{"compound": "SrGd2Tl2P4", "space_group": "No. 58", "method": "PBE+U", "unit cell volume [Å³]": 500.2, "number of formula units Z": 2}